| Compound | Space group | Theory | Total magnetic moment [μB per formula unit] |
|---|---|---|---|
| Y₅Si₃N₉ | Cmce | r2SCAN meta-GGA | 0.00 |
| NiK₂Cl₅ | I4mm | PBEsol+SOC | 1.00 |
| PbPd₂Y₂ | P4/mbm | DFT (PBEsol) | 0.00 |
| Au₅Pd₆Fe | Cmmm | DFT (PBEsol) | 4.40 |